Calculated properties

crystal, symmetry, theory, remark, result
Ag8S, F-43m, MACE-MPA-0 (machine-learned potential), -, volume of the unit cell (Z = 4) 757.9 Å³; volume per atom 21.05 Å³
Ti4Zr4Bi3Sb, Amm2, HSEsol, -, volume of the conventional unit cell (24 atoms) 504.9 Å³
Ni2CoInBi, P3m1, SevenNet-0 (machine-learned potential), doubtful: it relaxed to a cell whose proportions differ from the given one's by over 8%, volume of the unit cell (Z = 1) 92.26 Å³; volume per atom 18.45 Å³
tetragonal MgCd₂GeTe₄, I4̄, r²SCAN, -, unit-cell volume (16 atoms) 571.2 Å³; volume per atom 35.70 Å³
spinel HgCr₂S₄, -, HSEsol, -, conventional cell volume 1055 Å³; number of atoms in the cell 56
hawleyite (CdS), -, DFT-LDA, -, unit cell volume (8 atoms) 195.2 Å³
Mg3Sb2, P-3m1, HSE06+D3, -, unit cell volume (Z = 1) 122.5 Å³; volume per atom 24.50 Å³
tetragonal TaVO₄, I4̄m2, HSE, -, conventional cell volume 146.2 Å³; number of formula units Z 2
ThOs2P2, P3221, r²SCAN, -, conventional cell volume (Z = 3) 270.5 Å³
cubic Ca₂GeO₄, Fd3̄m, r²SCAN+U, -, volume of the unit cell (Z = 8) 723.0 Å³
tetragonal V₃Fe₃Co₂, P4̄m2, PET-OMat-S (machine-learned potential), -, unit cell volume 94.74 Å³; number of atoms in the cell 8
monoclinic Rb₆MnInO₆, P2₁, r²SCANh, -, volume of the unit cell (Z = 2) 592.5 Å³; volume per atom 21.16 Å³
tetragonal Si₃C, P4̄m2, GFN1-xTB (tight binding), -, unit-cell volume 64.15 Å³; number of atoms in the cell 4
Mg(BC4N4)2·2H2O, I-42d, r²SCAN+rVV10, -, cell volume V (Z = 4) 1370 Å³
Ni4PtAl3, P4/mmm, PET-OMat-S (machine-learned potential), -, unit-cell volume (Z = 1) 98.29 Å³
kesterite Ag₂ZnSnS₄, -, HSE, -, volume of the unit cell (16 atoms) 371.8 Å³
Ac2HfN2Te2, I4/mmm, revTPSS, -, cell volume (Z = 2) 329.4 Å³
hexagonal SrPd₂In, P6₃/mmc, HSEsol, -, volume of the conventional unit cell (8 atoms) 184.7 Å³
HfZrO4, P21, PET-OMat-S+D3(BJ) (machine-learned potential), -, unit cell volume 139.6 Å³; number of atoms in the cell 12
C15 NbCo₂, Fd3̄m, TM, -, cell volume 296.0 Å³; number of formula units Z 8
In2ZrS4Cl2, C2/m, r²SCAN+rVV10, -, cell volume V (Z = 2) 429.8 Å³
rhombohedral LiY₄Zn₂Al, R3̄m, HISS, -, unit cell volume (hexagonal axes) 572.0 Å³; number of formula units Z 3
InGaSbP, I212121, PET-MAD-S 1.6 (machine-learned potential), -, cell volume V (16 atoms) 431.4 Å³; volume per atom 26.96 Å³
tetragonal AgHg₂GaS₄, I4̄2m, HSE, -, conventional cell volume 381.7 Å³; number of atoms in the cell 16
orthorhombic YRuSi, Pnma, PET-OMat-S (machine-learned potential), -, conventional cell volume (12 atoms) 216.0 Å³; volume per atom 18.00 Å³
rhombohedral NiCu₆, R3̄, EAM (force field), -, "unit cell volume (hexagonal axes, 21 atoms) 245.8 Å³"
KCa7GaSn6Te7O42, P3, r²SCAN+rVV10, -, unit cell volume (Z = 1) 867.2 Å³
15R-ZnS, R3m, GGA-PBEsol, -, "unit-cell volume (hexagonal axes, Z = 15) 577.4 Å³"
LiLaCdAs2, P3m1, r²SCAN, -, conventional cell volume (5 atoms) 120.3 Å³
monoclinic ZnSnWSe₅, C2, r²SCAN+rVV10, -, volume of the unit cell (Z = 8) 1562 Å³; volume per atom 24.40 Å³
Sc2S3, P-3m1, rev-vdW-DF2, -, unit-cell volume 107.0 Å³; number of atoms in the cell 5
tetragonal AgInSiTe₄, I4̄, r²SCAN, -, unit-cell volume 455.3 Å³; number of formula units Z 2